* Mg2RhIrO6 (R3): r2SCAN C11 317 GPa, C12 147 GPa, C13 161 GPa, C33 285 GPa, C44 103 GPa, C14 -10.1 GPa
* rhombohedral MnCdCs2Br6 (R-3m, #166): r²SCAN+U+rVV10 Weiss temperature -20 K
* Ta4Fe3 (I4/mmm): r2SCAN density of states at the Fermi level with spin-orbit coupling 0.52 per eV per atom, cohesive energy E_c including the spin-orbit interaction 6.32 eV atom⁻¹
* K2Zn2Be3F12 (P213): r2SCAN (remark: has imaginary modes) min. phonon freq. (imag. as negative) -34 cm⁻¹, maximum phonon frequency 933 cm⁻¹, highest zone-centre LO frequency 929 cm⁻¹